Calculated properties

| crystal | symmetry | theory | result |
|---|---|---|---|
| tetragonal ScPd9Bi2 | P4/mmm, No. 123 | r2SCAN | stiffness matrix element C11 205 GPa; stiffness matrix element C12 118 GPa; stiffness matrix element C13 121 GPa; stiffness matrix element C33 196 GPa; stiffness matrix element C44 57.6 GPa; stiffness matrix element C66 53.9 GPa |
| orthorhombic BaAg2GaSe4 | I222, No. 23 | r2SCAN+rVV10 | stiffness matrix element C44 17.8 GPa; stiffness matrix element C55 15.2 GPa; stiffness matrix element C66 25.6 GPa |
| Sc5Pt4Si6 | Immm | r2SCAN | stiffness matrix element C11 239 GPa; stiffness matrix element C12 123 GPa; stiffness matrix element C13 69.8 GPa; stiffness matrix element C22 306 GPa; stiffness matrix element C23 94.1 GPa; stiffness matrix element C33 223 GPa |
| VW8Mo4 | R-3m | r2SCAN | stiffness matrix element C11 479 GPa; stiffness matrix element C12 199 GPa; stiffness matrix element C13 211 GPa; stiffness matrix element C33 467 GPa; stiffness matrix element C44 155 GPa; stiffness matrix element C14 -19.8 GPa |